DFT results

C7H6N6O2 [P-1]; r²SCAN+rVV10; mean Bader charge (C) 0.33 e; mean Bader charge (H) 0.25 e; mean Bader charge (O) -0.50 e; mean Bader charge (N) -0.47 e
SrYBi2 [R-3m]; r²SCAN+rVV10; nearest neighbours (Y–Bi) 3.16 Å; nearest neighbours (Sr–Bi) 3.38 Å
Sc6Cu2Au [Immm]; DFT-r2SCAN; resistivity times mean free path along worst axis 32.4 ×10⁻¹⁶ Ω m²; spin polarisation of current -2 %
ordered Zr0.5Ti0.5TaSi4 [Amm2], neutral Si vacancy (VSi) (next to 4 Si, 2 Ta and 2 Ti), 36-atom supercell, elemental reference states; r²SCAN+SOC (remark: doubtful: it includes the strain energy of another functional's geometry); formation energy 0.38 eV
Cu3TaS3Te [R3m]; PET-MAD-S 1.6 (machine-learned potential); lowest optical phonon at the zone centre (negative if imaginary) 73.04 cm⁻¹; mean lattice thermal conductivity at 300 K 4.103 W/(m K); lattice thermal conductivity across the c axis at 300 K 4.018 W/(m K); lattice thermal conductivity along the c axis at 300 K 4.275 W/(m K); mean lattice thermal conductivity at 300 K with a single isotope of each element 4.147 W/(m K)
MnGaGe [P4/nmm], [100] axis strained uniaxially by -0.8%; DFT-PBEsol; volume 14.4 Å³/atom
InO [I4/mmm], at 2 GPa; M06-HF; calculated band gap 7.94 eV
NiAs-type aluminium phosphide, under an applied pressure of 8 GPa; DFT-r2SCAN; volume 15.0 Å³/atom
HfZr5NbN7 [R3m], neutral N vacancy (VN) (site 3 of 7), periodic cell with 42 atoms; DFT-HSE06; density of states within about 0.4 eV of the Fermi level 0.262 states/eV per atom
tetragonal V8N(100)/monoclinic Ga2O3(100); r²SCAN+rVV10 (remark: this method failed a lab check: work of separation); work of separation 2.60 J/m²
MgSnSe2 [R-3m]; DFT-PBEsol; lowest optical phonon at the zone centre (negative if imaginary) 70.09 cm⁻¹; mean lattice thermal conductivity at 300 K 1.903 W/(m K); lattice thermal conductivity across the c axis at 300 K 1.755 W/(m K); lattice thermal conductivity along the c axis at 300 K 2.199 W/(m K); mean lattice thermal conductivity at 300 K with a single isotope of each element 1.922 W/(m K)
C10H16N2O9S3 [P-1]; r²SCAN+rVV10; electrons per atom (filled shells, N 2p) 3.4; band centre from the valence band top (filled shells, N 2p) -5.29 eV; electrons per atom (filled shells, S 3p) 1.6; band centre from the valence band top (filled shells, S 3p) -6.22 eV
SnTa2O6 [C2/c], Ta vacancy; the study of a defect (r²SCAN, against HSE06's band edges, with one trapped carrier's self-interaction removed); defect's formation energy in mid-gap, under the growth that favours it 3.34 eV; defect's formation energy in mid-gap on its cheapest site, under the growth that favours it 3.34 eV
zinc-blende SiGe [F-43m], Ga on Si's site next to interstitial H, an ordered alloy; DFT-HSE06; transition level above valence band (0/-2) 1.05 eV; transition level below conduction band (0/-2) 0.05 eV
Rb3Hg2Cl2F5 [I4/mmm]; DFT-r2SCAN; field gradient Vzz (Cl) 13.0 ×10²¹ V/m²; field gradient's asymmetry (Cl) 0.00; quadrupole coupling size (Cl) 25.6 MHz; highest NQR line (Cl) 12.8 MHz
Pd6Cu5Ag [Cmmm]; DFT-r2SCAN; plasma frequency 6.27 eV; rms Fermi velocity 6.78 ×10⁵ m/s; resistivity times mean free path 9.42 ×10⁻¹⁶ Ω m²; lowest plasma frequency 5.95 eV; highest plasma frequency 6.47 eV; resistivity times mean free path along best axis 8.41 ×10⁻¹⁶ Ω m²